Au3Hf2Ru (space group P4mm, #99) was studied in DFT-r2SCAN, where its E above hull equals 56 meV per atom, its cohesive energy per atom equals 5.45 eV per atom, its total DOS at the Fermi energy equals 0.20 per eV per atom, its band value of the electronic specific heat coefficient equals 2.88 mJ/(mol K²), its theoretical density equals 16.35 g/cm^3 and its formation enthalpy with spin-orbit coupling equals -0.597 eV per atom. Nb5Sc (space group Cmmm, #65) was studied in DFT-r2SCAN, where its E above hull equals 107 meV per atom, its cohesive energy per atom equals 5.92 eV per atom, its total DOS at the Fermi energy equals 1.45 per eV per atom, its band value of the electronic specific heat coefficient equals 20.46 mJ/(mol K²) and its theoretical density equals 7.53 g/cm^3. C6Ca3Fe2MgO18 (space group P-1, #2) was studied in r²SCAN+U, where its 50 K vibrational entropy equals 27 J/(mol K), its 100 K vibrational entropy equals 123 J/(mol K), its 200 K vibrational entropy equals 327 J/(mol K), its 298 K vibrational entropy equals 495 J/(mol K), its 600 K vibrational entropy equals 879 J/(mol K) and its 1000 K vibrational entropy equals 1215 J/(mol K). Within DFT-r2SCAN, ScTiSbO6 (space group P-31c) is found to have a constant-volume heat capacity (Cv, 50 K) of 16.2 J/(mol K), a constant-volume heat capacity (Cv, 100 K) of 54.0 J/(mol K), a constant-volume heat capacity (Cv, 200 K) of 125.1 J/(mol K), a constant-volume heat capacity (Cv, 298 K) of 164.7 J/(mol K), a constant-volume heat capacity (Cv, 600 K) of 206.1 J/(mol K) and a constant-volume heat capacity (Cv, 1000 K) of 217.8 J/(mol K).